Computed values

formula & space group & method & result \\
\hline
HfZrN & P3m1 & DFT-r2SCAN & magnetization M 0.0 μ_B/atom \\
orthorhombic PtCuPS$_{2}$ & Cmc2$_{1}$, no. 36 & DFT-r2SCAN & enthalpy of formation -0.5 eV per atom \\
Ca2NI & P63/mmc & r2SCAN+rVV10 & enthalpy of formation -1.4 eV per atom \\
monoclinic Mo$_{2}$W$_{2}$V & C2/m, no. 12 & DFT-r2SCAN & V 3d partial density of states at the Fermi level per eV per V atom 0.57; W 5d partial density of states at the Fermi level per eV per W atom 0.30; Mo 4d partial density of states at the Fermi level per eV per Mo atom 0.30 \\
orthorhombic NiPtFeMn & Pmmm, no. 47 & DFT-PBEsol & largest on-site spin moment 2.778 μ_B \\
monoclinic Pt$_{5}$Rh$_{2}$ & C2/m, no. 12 & DFT-r2SCAN & mean atomic volume 15 Å^3/atom \\
rhombohedral Ni$_{3}$Na$_{3}$IO$_{8}$ & R-3m, no. 166 & r2SCAN+U shifted to the HSE06 gap & real part of the refractive index at 589 nm with the electric field perpendicular to c 1.91; refractive index for 589 nm light polarised parallel to the c-axis 1.79 \\
Cs2Sn(NH2)6 & P-3 & r2SCAN+rVV10 and r2SCAN & conduction-band Fröhlich electron–phonon coupling constant 2.11; stabilisation energy of the electron polaron 78 meV; conduction-band polaron mass 0.56 m_e; Fröhlich electron-phonon coupling parameter for holes 5.99; mean LO phonon frequency ω$_{LO}$ 36 meV \\